r2SCAN gives orthorhombic HfTiSi₂O₈ (space group C222) a unit cell volume of 254.8 Å³ and a number of atoms in the cell of 24.
PBE+U predicts that trigonal silver pyrovanadate (Ag₄V₂O₇) (space group P3̄m1) has a unit cell volume of 227.9 Å³ and a number of formula units Z of 1.
r2SCAN gives cubic Ti₃Pd₂CdO (space group Fd3̄m) a unit cell volume of 1641 Å³ and a number of atoms in the cell of 112.
PBEsol predicts that monoclinic Pt₃NiGe₂Si₂ (space group Pm) has a unit cell volume of 118.3 Å³ and a number of atoms in the cell of 8.
MS-B86bl predicts that tetragonal BaCuInSi₂ (space group I4̄m2) has a unit cell volume (10 atoms) of 216.7 Å³ and a volume per atom of 21.67 Å³.
HSE06 predicts that trigonal Ag₂Al₃ (space group P3̄m1) has a unit cell volume (Z = 1) of 89.27 Å³.
r2SCAN+rVV10 gives trigonal Cs₄Zr₁₅C₁₂S₆ (space group P3̄) a unit cell volume of 963.5 Å³ and a number of formula units Z of 1.
r2SCAN predicts that TiMoSi2 (space group Cm) has a unit cell volume of 2275 Å³, a number of formula units Z of 40 and a volume per atom of 14.22 Å³.
PET-OMAD-S (machine-learned potential) gives orthorhombic Al₄P₃Sb (space group Pmm2) a unit cell volume (8 atoms) of 178.3 Å³.
SCAN+rVV10 predicts that Th2NAsO (space group P3m1) has a unit cell volume of 98.58 Å³, a number of atoms in the cell of 5 and a volume per atom of 19.72 Å³.
LDA gives triclinic CsVTeSe₂ (space group P1̄) a unit cell volume (Z = 2) of 298.2 Å³.
HSE06 predicts that hexagonal TiWRuC (space group P6̄m2) has a unit cell volume (Z = 2) of 99.56 Å³.
SevenNet-0 (machine-learned potential) predicts that trigonal Ni₂AuSn₂ (space group P3m1) has a unit cell volume of 87.70 Å³, a number of formula units Z of 1 and a volume per atom of 17.54 Å³.
PET-OMat-S (machine-learned potential) predicts that Al3P2As (space group P3m1) has a unit cell volume (Z = 1) of 130.4 Å³.
HSEsol gives cubic MoCr₄Al (space group F4̄3m) a unit cell volume of 292.0 Å³ and a number of atoms in the cell of 24.
r2SCAN predicts that rhombohedral Y₂NS (space group R3m) has a unit cell volume (hexagonal axes, Z = 3) of 216.0 Å³ and a volume per atom of 18.00 Å³.
r2SCAN gives rhombohedral Y₂ZrH₈ (space group R3̄m) a unit cell volume (hexagonal axes) of 312.5 Å³ and a number of atoms in the cell of 33.
r2SCAN gives hexagonal LaMg₃Pd₂ (space group P6/mmm) a unit cell volume of 127.7 Å³ and a number of formula units Z of 1.
revPBE predicts that orthorhombic Pb₄V₂O₄(Se₂O₅)(SeO₃)₄ (space group Fdd2) (remark: it relaxed far from the starting structure) has a unit cell volume of 5259 Å³ and a number of formula units Z of 8.
HSE06 predicts that monoclinic Si₂GeSn (space group Cm) has a unit cell volume of 399.9 Å³ and a number of atoms in the cell of 16.
PBEsol predicts that rhombohedral Hf₄ZrN₅ (space group R3̄m) has a unit cell volume (hexagonal axes) of 342.6 Å³, a number of atoms in the cell of 30 and a volume per atom of 11.42 Å³.
r2SCAN+rVV10 gives orthorhombic Ba(NH₂)I (space group Pnma) a unit cell volume (Z = 4) of 446.4 Å³.
r2SCAN predicts that hexagonal Mo₂GeB (space group P6₃/mmc) has a unit cell volume (Z = 2) of 108.3 Å³.
r2SCAN predicts that hexagonal NbVAs (space group P6̄2m) has a unit cell volume (9 atoms) of 136.0 Å³.
r2SCAN gives Sn (space group P4/nmm) (remark: doubtful) a unit cell volume (2 atoms) of 56.93 Å³.
r2SCAN+rVV10 predicts that BeGe2P2 (space group P1) has a unit cell volume (10 atoms) of 183.5 Å³.
r2SCAN predicts that Ta6B4C5 (space group C2/m) has a unit cell volume (Z = 2) of 304.8 Å³ and a volume per atom of 10.16 Å³.
PBEsol predicts that hexagonal protactinium nitride (PaN) (space group P6₃/mmc) has a unit cell volume (Z = 2) of 59.47 Å³.
BEEF-vdW gives tetragonal In₃GaAs₃P (space group P4/mmm) a unit cell volume (8 atoms) of 181.6 Å³.
MACE-MPA-0 (machine-learned potential) gives rhombohedral InGaS₃ (space group R3c) a unit cell volume (hexagonal axes) of 624.5 Å³ and a number of formula units Z of 6.
PET-OMAD-S (machine-learned potential) predicts that cubic CuInAl (space group F4̄3m) has a unit cell volume of 215.8 Å³ and a number of formula units Z of 4.
r2SCAN predicts that tetragonal Y₂ScAlN₄ (space group I4̄m2) has a unit cell volume of 200.0 Å³ and a number of formula units Z of 2.